Simulation summary

- hexagonal Ru₃Ir (P6̄m2, no. 187): vdW-DF-cx (remark: doubtful: it includes the strain energy of another functional's geometry) E_f -0.03 eV/atom
- monoclinic SrHfSiO₅ (C2/c, no. 15): r²SCAN E_f -3.46 eV/atom
- tetragonal ScRu₂Ga (P4/mmm, no. 123): r²SCAN E_f -0.46 eV/atom
- tetragonal LuZnGa₃ (I4mm, no. 107): r²SCAN E_f -0.34 eV/atom